DFT results

With AM05, we obtain for Sb2RuFeO6 (Pmm2) (remark: doubtful; another spin order may be lower) a net moment per formula unit of 3.15 μB.

With r²SCAN, we obtain for orthorhombic Fe5Pt6Ga (Immm) a magnetic moment of 18.17 μB/formula unit.

With r2SCAN+rVV10, we obtain for tetragonal CsCuICl2 (I4/mcm) a net moment of 0.00 μB per formula unit.

Calculations on LiEuCu2P2 (P-3m1) with r²SCAN yield a magnetic moment of 0.00 μB per formula unit.

With PBE+U, we obtain for Na2CoMo2O8 (P-1) a net moment of 0.00 μB per formula unit.

Calculations on Zr5TiAl2 (I4/mmm) with r²SCAN yield a magnetic moment per formula unit of 0.00 μB.

With r²SCAN, we obtain for NdMnNiGe2 (I-4m2) (remark: 4f moments left out) a total spin moment per formula unit of 4.16 μB.

With r²SCAN, we obtain for Ba3ScBi3 (C2/m) a net magnetic moment of 0.00 μB per formula unit.

Calculations on hexagonal Ca3BiI3 (P63/mmc) with r2SCAN+rVV10 yield a magnetic moment per formula unit of 0.00 μB.

Calculations on Bi2SeS2 (R-3m) with rev-vdW-DF2 yield a net magnetic moment per formula unit of 0.00 μB.

With HSE06+D3, we obtain for monoclinic LiAuBr4 (C2/c) a total spin moment of 0.00 μB/formula unit.

Calculations on TaNb2C3 (P63/mmc) with GGA-PBEsol yield a net moment of 0.00 μB/formula unit.

Calculations on MoSeS (R3m) with r2SCAN+D4 yield a net moment per formula unit of 0.00 μB.

With GGA-PBEsol, we obtain for Ti2Mn2Co2GaAl (P-4m2) (remark: another spin order may be lower) a magnetic moment per formula unit of 1.90 μB.

Calculations on rhombohedral AlTiO3 (R-3) with r²SCAN yield a magnetic moment of 0.00 μB per formula unit.

Calculations on tetragonal MgMn2Au3 (P4/mmm) with PBEsol+SOC (remark: not the ground state) yield a magnetic moment per formula unit of 8.27 μB.

Calculations on Li5GeP3 (C2/c) with r²SCAN yield a magnetic moment of 0.00 μB/formula unit.

With r2SCAN+rVV10, we obtain for CuZn5S5Br (Pmc21) a net moment of 0.00 μB/formula unit.

With r2SCAN+U, we obtain for Mn2GeWO6 (P1) a net magnetic moment of 0.00 μB per formula unit.

With GGA-PBEsol, we obtain for orthorhombic BaDy2NiO5 (Immm) (remark: other calculations of this phase find no net moment) a net magnetic moment per formula unit of 11.11 μB.

Calculations on Lu16V15O60(AsO4) (I-4m2) with r²SCAN yield a net magnetic moment of 0.00 μB/formula unit.

Calculations on NiPd (Pm-3m) with GGA-PBEsol (remark: another spin order may be lower) yield a magnetic moment per formula unit of 1.02 μB.

Calculations on CaCu5-type LaNi5 (P6/mmm) with optB86b-vdW yield a net magnetic moment of 1.36 μB per formula unit.

Calculations on trigonal Ti9(SH)S17 (P3m1) with r²SCAN yield a total spin moment of 0.00 μB/formula unit.